Computed values

K2Mn3V2O8(CO3) (P63/m), at 300 K
functional: r2SCAN+U
lattice contribution to the thermal conductivity: 2.3 W/(m·K)
lattice thermal conductivity without isotope scattering: 2.3 W/(m·K)
lattice thermal conductivity κ_L for 100 nm grains: 2.0 W/(m·K)
thermal diffusivity α (lattice only): 1.0 mm²/s
isochoric volumetric heat capacity: 2.25 MJ/(m³ K)
C_v-weighted anharmonic phonon linewidth as % of frequency: 3.0

GaCr₅Se₈ (#216), 600 K
functional: r²SCAN
remark: metallic, and in good metals electrons carry most of the heat; the lattice part leaves out scattering by electrons, so may be too high
lattice contribution to the thermal conductivity: 4.2 W/(m·K)
lattice thermal conductivity without isotope scattering: 4.3 W/(m·K)
lattice thermal conductivity κ_L for 100 nm grains: 2.6 W/(m·K)
thermal diffusivity α (lattice only): 2.2 mm²/s
isochoric volumetric heat capacity: 1.91 MJ/(m³ K)
C_v-weighted anharmonic phonon linewidth as % of frequency: 1.6

Mg₁₄NiVO₁₆ (#123), 300 K
functional: r2SCAN+U
phonon thermal conductivity along the a axis: 32 W/(m·K)
κ_lat (b axis): 32 W/(m·K)
lattice thermal conductivity κ_l in the c direction: 35 W/(m·K)

MoF3 (R-3c), at 300 K
functional: r2SCAN+U
phonon thermal conductivity along the a axis: 7.3 W/(m·K)
κ_lat (b axis): 7.3 W/(m·K)
lattice thermal conductivity κ_l in the c direction: 13 W/(m·K)

Ga₂Si₂O₇ (#14), 300 K
functional: r²SCAN
lattice contribution to the thermal conductivity: 10 W/(m·K)
lattice thermal conductivity without isotope scattering: 10 W/(m·K)
lattice thermal conductivity κ_L for 100 nm grains: 5.6 W/(m·K)
thermal diffusivity α (lattice only): 4.1 mm²/s
isochoric volumetric heat capacity: 2.48 MJ/(m³ K)
C_v-weighted anharmonic phonon linewidth as % of frequency: 1.5

beta-Li₃PO₄ (#31), 300 K
functional: r²SCAN
lattice contribution to the thermal conductivity: 17 W/(m·K)
lattice thermal conductivity without isotope scattering: 17 W/(m·K)
lattice thermal conductivity κ_L for 100 nm grains: 10 W/(m·K)
thermal diffusivity α (lattice only): 6.0 mm²/s
isochoric volumetric heat capacity: 2.79 MJ/(m³ K)
C_v-weighted anharmonic phonon linewidth as % of frequency: 1.1

MnTa₂S₆ (#12), 300 K
functional: r2SCAN+rVV10
lattice contribution to the thermal conductivity: 16 W/(m·K)
lattice thermal conductivity without isotope scattering: 16 W/(m·K)
lattice thermal conductivity κ_L for 100 nm grains: 7.8 W/(m·K)
thermal diffusivity α (lattice only): 8.4 mm²/s
isochoric volumetric heat capacity: 1.87 MJ/(m³ K)
C_v-weighted anharmonic phonon linewidth as % of frequency: 0.97

SrCaGa₂N₂ (#99), 600 K
functional: r²SCAN
remark: metallic, and in good metals electrons carry most of the heat; the lattice part leaves out scattering by electrons, so may be too high
phonon thermal conductivity along the a axis: 1.4 W/(m·K)
κ_lat (b axis): 1.4 W/(m·K)
lattice thermal conductivity κ_l in the c direction: 0.84 W/(m·K)

Sm2O2Te (I4/mmm), at 300 K
functional: r²SCAN
phonon thermal conductivity along the a axis: 7.9 W/(m·K)
κ_lat (b axis): 7.9 W/(m·K)
lattice thermal conductivity κ_l in the c direction: 2.5 W/(m·K)

Pr3AsS5Cl2 (Cc), at 300 K
functional: r²SCAN
lattice contribution to the thermal conductivity: 1.1 W/(m·K)
lattice thermal conductivity without isotope scattering: 1.1 W/(m·K)
lattice thermal conductivity κ_L for 100 nm grains: 0.82 W/(m·K)
thermal diffusivity α (lattice only): 0.70 mm²/s
isochoric volumetric heat capacity: 1.56 MJ/(m³ K)
C_v-weighted anharmonic phonon linewidth as % of frequency: 2.5

CaIn₂P₂ (#166), 300 K
functional: r2SCAN+rVV10
phonon thermal conductivity along the a axis: 7.2 W/(m·K)
κ_lat (b axis): 7.2 W/(m·K)
lattice thermal conductivity κ_l in the c direction: 7.8 W/(m·K)

NiWO4 (C2/m), at 300 K
functional: r2SCAN+U
phonon thermal conductivity along the a axis: 6.2 W/(m·K)
κ_lat (b axis): 5.2 W/(m·K)
lattice thermal conductivity κ_l in the c direction: 5.7 W/(m·K)

BaZrGe₂O₇ (#5), 600 K
functional: r²SCAN
lattice contribution to the thermal conductivity: 2.1 W/(m·K)
lattice thermal conductivity without isotope scattering: 2.1 W/(m·K)
lattice thermal conductivity κ_L for 100 nm grains: 1.9 W/(m·K)
thermal diffusivity α (lattice only): 0.81 mm²/s
isochoric volumetric heat capacity: 2.62 MJ/(m³ K)
C_v-weighted anharmonic phonon linewidth as % of frequency: 4.3

Mg2FePtO6 (R3), at 600 K
functional: r2SCAN+U
phonon thermal conductivity along the a axis: 4.3 W/(m·K)
κ_lat (b axis): 4.3 W/(m·K)
lattice thermal conductivity κ_l in the c direction: 3.9 W/(m·K)

BaMn(PO4)2 (C2/m), at 300 K
functional: r2SCAN+U
phonon thermal conductivity along the a axis: 3.0 W/(m·K)
κ_lat (b axis): 4.7 W/(m·K)
lattice thermal conductivity κ_l in the c direction: 2.2 W/(m·K)

CsSb(PO₄)₂ (#147), 600 K
functional: r²SCAN
lattice contribution to the thermal conductivity: 1.3 W/(m·K)
lattice thermal conductivity without isotope scattering: 1.3 W/(m·K)
lattice thermal conductivity κ_L for 100 nm grains: 1.2 W/(m·K)
thermal diffusivity α (lattice only): 0.55 mm²/s
isochoric volumetric heat capacity: 2.28 MJ/(m³ K)
C_v-weighted anharmonic phonon linewidth as % of frequency: 5.3

GaSiO3 (P-31m), at 300 K
functional: r²SCAN
phonon thermal conductivity along the a axis: 50 W/(m·K)
κ_lat (b axis): 50 W/(m·K)
lattice thermal conductivity κ_l in the c direction: 30 W/(m·K)

Be₂SnSiAs₄ (#82), 600 K
functional: r²SCAN
lattice contribution to the thermal conductivity: 15 W/(m·K)
lattice thermal conductivity without isotope scattering: 16 W/(m·K)
lattice thermal conductivity κ_L for 100 nm grains: 6.7 W/(m·K)
thermal diffusivity α (lattice only): 7.9 mm²/s
isochoric volumetric heat capacity: 1.93 MJ/(m³ K)
C_v-weighted anharmonic phonon linewidth as % of frequency: 1.1

Li₄Ca(BO₃)₂ (#58), 300 K
functional: r²SCAN
phonon thermal conductivity along the a axis: 3.8 W/(m·K)
κ_lat (b axis): 4.1 W/(m·K)
lattice thermal conductivity κ_l in the c direction: 5.3 W/(m·K)

MnSc₂S₄ (#12), 300 K
functional: r²SCAN
lattice contribution to the thermal conductivity: 3.5 W/(m·K)
lattice thermal conductivity without isotope scattering: 3.5 W/(m·K)
lattice thermal conductivity κ_L for 100 nm grains: 2.6 W/(m·K)
thermal diffusivity α (lattice only): 1.9 mm²/s
isochoric volumetric heat capacity: 1.85 MJ/(m³ K)
C_v-weighted anharmonic phonon linewidth as % of frequency: 2.5

Sr₂Ca₃Sb₄ (#14), 600 K
functional: r2SCAN+rVV10
lattice contribution to the thermal conductivity: 0.49 W/(m·K)
lattice thermal conductivity without isotope scattering: 0.49 W/(m·K)
lattice thermal conductivity κ_L for 100 nm grains: 0.44 W/(m·K)
thermal diffusivity α (lattice only): 0.38 mm²/s
isochoric volumetric heat capacity: 1.29 MJ/(m³ K)
C_v-weighted anharmonic phonon linewidth as % of frequency: 5.2

PdAlCrO6 (P42nm), at 600 K
functional: r²SCAN
phonon thermal conductivity along the a axis: 10 W/(m·K)
κ_lat (b axis): 10 W/(m·K)
lattice thermal conductivity κ_l in the c direction: 14 W/(m·K)

TaVO₄ (#12), 300 K
functional: r2SCAN+U
phonon thermal conductivity along the a axis: 13 W/(m·K)
κ_lat (b axis): 20 W/(m·K)
lattice thermal conductivity κ_l in the c direction: 10 W/(m·K)

LaYZn₂As₂O₂ (#99), 600 K
functional: r²SCAN
phonon thermal conductivity along the a axis: 3.1 W/(m·K)
κ_lat (b axis): 3.1 W/(m·K)
lattice thermal conductivity κ_l in the c direction: 1.1 W/(m·K)